Crystal, Symmetry, System, Functional, Remark, E_surf [J m-2]
(110)-oriented Ca2CdN2 surface, "I4/mmm, tetragonal", -, r²SCAN+rVV10, -, 0.79
(10-1)-oriented Cs2ZnSnS4 surface, "C2/c, monoclinic", -, r²SCAN+rVV10, -, 0.32
(10-11)-oriented ScW2Re2C4 surface, "P6_3mc, hexagonal", -, r²SCAN, -, 2.73
(100)-oriented FeSi surface, "C2/m, monoclinic", -, r²SCAN, -, 1.76
Au2Cu, P-62m, "(10-10) surface, 6.5 Å film", EAM (force field), -, 1.32
(010)-oriented Rh3CuZn2 surface, "Cmmm, orthorhombic", d_slab = 6.3 Å, r²SCAN, -, 1.88
(101)-oriented Ca3AlSb3 surface, "Pnma, orthorhombic", -, r²SCAN, -, 0.57
Zr2VN2, C2/m, "(110) surface, 12.3 Å film", BEEF-vdW, doubtful: it includes the strain energy of another functional's geometry, 2.60